scheelite-type BaWO4 (I41/a); DFT (LDA); volume of the conventional unit cell 378.3 Å³; number of formula units Z 4